DFT results

K3TlF4 (Amm2, orthorhombic) by r2SCAN meta-GGA → mean Bader basin volume (K) 19.7 Å³, mean Bader basin volume (Tl) 28.6 Å³, mean Bader basin volume (F) 17.3 Å³
RbNaAgBi (P21/m, monoclinic) by r2SCAN+rVV10 → mean Bader basin volume (Rb) 30.1 Å³, mean Bader basin volume (Na) 11.9 Å³, mean Bader basin volume (Ag) 29.7 Å³, mean Bader basin volume (Bi) 57.3 Å³
Cu4Zn4Al (I4/mmm) by r2SCAN meta-GGA → mean Bader basin volume (Cu) 13.1 Å³, mean Bader basin volume (Zn) 13.2 Å³, mean Bader basin volume (Al) 9.7 Å³
LaAg8Se6 (R-3, rhombohedral) by r2SCAN meta-GGA → mean Bader basin volume (Ag) 19.7 Å³, mean Bader basin volume (La) 21.8 Å³, mean Bader basin volume (Se) 30.7 Å³
CsSrTiF6 (Imma, orthorhombic) by r2SCAN+U → mean Bader basin volume (Cs) 36.7 Å³, mean Bader basin volume (Sr) 17.0 Å³, mean Bader basin volume (Ti) 8.2 Å³, mean Bader basin volume (F) 16.5 Å³
Fe2IrAl (F-43m, cubic) by r2SCAN meta-GGA → mean Bader basin volume (Fe) 11.4 Å³, mean Bader basin volume (Ir) 23.3 Å³, mean Bader basin volume (Al) 5.1 Å³
Zr4PtSi (P4/mcc, tetragonal) by r2SCAN meta-GGA → mean Bader basin volume (Zr) 18.3 Å³, mean Bader basin volume (Pt) 24.2 Å³, mean Bader basin volume (Si) 22.3 Å³
Zr2Ru3Bi2 (R3m, rhombohedral) by r2SCAN meta-GGA → mean Bader basin volume (Zr) 14.3 Å³, mean Bader basin volume (Ru) 19.8 Å³, mean Bader basin volume (Bi) 23.6 Å³
RuIn2 (P4/mmm, tetragonal) by r2SCAN meta-GGA → mean Bader basin volume (Ru) 20.2 Å³, mean Bader basin volume (In) 21.5 Å³
Mg2Ag3Zn3 (Pmmm, orthorhombic) by r2SCAN meta-GGA → mean Bader basin volume (Mg) 5.8 Å³, mean Bader basin volume (Ag) 22.3 Å³, mean Bader basin volume (Zn) 17.5 Å³
ZrAu6Ga (C2/m, monoclinic) by r2SCAN meta-GGA → mean Bader basin volume (Zr) 12.8 Å³, mean Bader basin volume (Au) 19.3 Å³, mean Bader basin volume (Ga) 13.2 Å³
K3LiTh2O6 (C2/m, monoclinic) by r2SCAN meta-GGA → mean Bader basin volume (K) 19.3 Å³, mean Bader basin volume (Li) 4.3 Å³, mean Bader basin volume (Th) 18.5 Å³, mean Bader basin volume (O) 18.1 Å³
NiGeS (Pca21, orthorhombic) by r2SCAN meta-GGA → mean Bader basin volume (Ni) 11.5 Å³, mean Bader basin volume (Ge) 15.3 Å³, mean Bader basin volume (S) 17.6 Å³
CaScGe2 (Amm2, orthorhombic) by r2SCAN meta-GGA → mean Bader basin volume (Ca) 13.7 Å³, mean Bader basin volume (Sc) 13.7 Å³, mean Bader basin volume (Ge) 29.5 Å³
silica (P-1, triclinic) by r2SCAN meta-GGA → mean Bader basin volume (Si) 2.7 Å³, mean Bader basin volume (O) 18.5 Å³
Na2YbP2O7 (P-1, triclinic) by r2SCAN meta-GGA → mean Bader basin volume (Na) 8.9 Å³, mean Bader basin volume (Yb) 15.5 Å³, mean Bader basin volume (P) 2.9 Å³, mean Bader basin volume (O) 17.0 Å³
Ti3Ir2Zn3 (P-62m, hexagonal) by r2SCAN meta-GGA → mean Bader basin volume (Ti) 10.0 Å³, mean Bader basin volume (Ir) 22.2 Å³, mean Bader basin volume (Zn) 16.9 Å³
Bi3Te (Pmm2) by r2SCAN+rVV10 → mean Bader basin volume (Bi) 32.9 Å³, mean Bader basin volume (Te) 36.2 Å³
SrReCl6 (R-3) by r2SCAN+rVV10 → mean Bader basin volume (Sr) 19.5 Å³, mean Bader basin volume (Re) 13.3 Å³, mean Bader basin volume (Cl) 29.5 Å³
Sr8Bi4OF2 (I4/mmm) by r2SCAN+rVV10 → mean Bader basin volume (Sr) 20.5 Å³, mean Bader basin volume (Bi) 58.7 Å³, mean Bader basin volume (O) 17.6 Å³, mean Bader basin volume (F) 13.9 Å³
Co10SnB3 (Fm-3m, cubic) by r2SCAN meta-GGA → mean Bader basin volume (Co) 10.6 Å³, mean Bader basin volume (Sn) 14.8 Å³, mean Bader basin volume (B) 7.5 Å³
Fr2NaScAt6 (Fm-3m) by r2SCAN+rVV10 → mean Bader basin volume (Fr) 47.9 Å³, mean Bader basin volume (Na) 9.7 Å³, mean Bader basin volume (Sc) 11.9 Å³, mean Bader basin volume (At) 56.8 Å³
Rb2Co(SO4)2·6H2O (P21/c) by r2SCAN+U → mean Bader basin volume (Rb) 27.1 Å³, mean Bader basin volume (Co) 9.4 Å³, mean Bader basin volume (H) 1.7 Å³, mean Bader basin volume (S) 3.6 Å³, mean Bader basin volume (O) 17.6 Å³
CsTmMo2O8 (P-3m1, trigonal) by r2SCAN meta-GGA → mean Bader basin volume (Cs) 36.5 Å³, mean Bader basin volume (Tm) 12.5 Å³, mean Bader basin volume (Mo) 11.6 Å³, mean Bader basin volume (O) 19.6 Å³
Ca2Pt4GaAl3 (P-4m2, tetragonal) by r2SCAN meta-GGA → mean Bader basin volume (Ca) 13.5 Å³, mean Bader basin volume (Pt) 30.9 Å³, mean Bader basin volume (Ga) 14.9 Å³, mean Bader basin volume (Al) 7.1 Å³
Y5In4 (P63/mcm) by r2SCAN meta-GGA → mean Bader basin volume (Y) 19.2 Å³, mean Bader basin volume (In) 38.5 Å³
La3BiO (Pm-3m, cubic) by r2SCAN+rVV10 → mean Bader basin volume (La) 24.8 Å³, mean Bader basin volume (Bi) 42.0 Å³, mean Bader basin volume (O) 12.0 Å³
K6HF5 (C2/m, monoclinic) by r2SCAN meta-GGA → mean Bader basin volume (K) 20.2 Å³, mean Bader basin volume (H) 18.1 Å³, mean Bader basin volume (F) 18.3 Å³
CaScAu2Ga2 (P-3m1, trigonal) by r2SCAN meta-GGA → mean Bader basin volume (Ca) 14.3 Å³, mean Bader basin volume (Sc) 11.0 Å³, mean Bader basin volume (Au) 28.9 Å³, mean Bader basin volume (Ga) 18.9 Å³
Ba5Ga6F2 (P-3c1, trigonal) by r2SCAN meta-GGA → mean Bader basin volume (Ba) 30.6 Å³, mean Bader basin volume (Ga) 32.8 Å³, mean Bader basin volume (F) 15.5 Å³
cubic double perovskite Sr2CrSbO6 by r2SCAN+U → mean Bader basin volume (Sr) 15.7 Å³, mean Bader basin volume (Cr) 7.5 Å³, mean Bader basin volume (Sb) 8.2 Å³, mean Bader basin volume (O) 12.6 Å³
Ti5Nb5Mo2 (C2/m) by r2SCAN meta-GGA → mean Bader basin volume (Ti) 12.5 Å³, mean Bader basin volume (Nb) 20.6 Å³, mean Bader basin volume (Mo) 20.4 Å³